First-principles data

Compound, Space group, System, Theory, Result
Ca3N8Ta4, R-3m, -, r²SCAN, "lowest plasma energy ħω_p over all polarisations 3.03 eV; principal plasma energy ratio ħω_p,mid/ħω_p,max 1; solar absorptance α_s (flat surface) 61 %; T_vis (daylight, 200 nm thick film) 23 %; localized surface plasmon resonance quality factor −ε_1/ε_2 at 555 nm 0.00; optical reflectivity at a wavelength of 555 nm 22 %"
Ca6N14Ta7, R-3, -, r²SCAN, "lowest plasma energy ħω_p over all polarisations 2.73 eV; principal plasma energy ratio ħω_p,mid/ħω_p,max 1; solar absorptance α_s (flat surface) 57 %; T_vis (daylight, 200 nm thick film) 10 %; localized surface plasmon resonance quality factor −ε_1/ε_2 at 555 nm 0.00; optical reflectivity at a wavelength of 555 nm 21 %"
AgLi15Mg9Pd11Sn12, P3m1, "wavelength: 633, thickness: 10", PBEsol, "lowest plasma energy ħω_p over all polarisations 5.48 eV; principal plasma energy ratio ħω_p,mid/ħω_p,max 1; width of the transparency window above the lowest plasmon 0.00 eV; optical reflectivity at a wavelength of 633 nm 22 %; localized surface plasmon resonance quality factor −ε_1/ε_2 at 633 nm 0.10; lightness L* 55"
LiZrSe2, I41/amd, "wavelength: 555, thickness: 200", PBEsol, "lowest plasma energy ħω_p over all polarisations 1.96 eV; principal plasma energy ratio ħω_p,mid/ħω_p,max 1; width of the transparency window above the lowest plasmon 0.00 eV; optical reflectivity at a wavelength of 555 nm 26 %; localized surface plasmon resonance quality factor −ε_1/ε_2 at 555 nm 0.00; lightness L* 59"
S2Sc4Se3, C2/m, "wavelength: 555, thickness: 200", PBEsol, "lowest plasma energy ħω_p over all polarisations 3.18 eV; principal plasma energy ratio ħω_p,mid/ħω_p,max 0.95; width of the transparency window above the lowest plasmon 0.00 eV; optical reflectivity at a wavelength of 555 nm 25 %; localized surface plasmon resonance quality factor −ε_1/ε_2 at 555 nm 0.00; lightness L* 56.3"
L10 CuNi, -, -, r²SCAN, "lowest plasma energy ħω_p over all polarisations 6.13 eV; principal plasma energy ratio ħω_p,mid/ħω_p,max 1; solar absorptance α_s (flat surface) 32 %; T_vis (daylight, 10 nm thick film) 26 %; localized surface plasmon resonance quality factor −ε_1/ε_2 at 633 nm 0.41; optical reflectivity at a wavelength of 633 nm 61 %"
Li2Nb4O13Sr3, I4/mmm, -, r²SCAN, "lowest plasma energy ħω_p over all polarisations 0.08 eV; principal plasma energy ratio ħω_p,mid/ħω_p,max 1; solar absorptance α_s (flat surface) 57 %; T_vis (daylight, 10 nm thick film) 99 %; localized surface plasmon resonance quality factor −ε_1/ε_2 at 633 nm 0.00; optical reflectivity at a wavelength of 633 nm 1 %"
F4Mg15NO14Ti2, Pm, -, r²SCAN, "lowest plasma energy ħω_p over all polarisations 0.00 eV; principal plasma energy ratio ħω_p,mid/ħω_p,max 1; solar absorptance α_s (flat surface) 79 %; localized surface plasmon resonance quality factor −ε_1/ε_2 at 555 nm 0.00; optical reflectivity at a wavelength of 555 nm 8 %"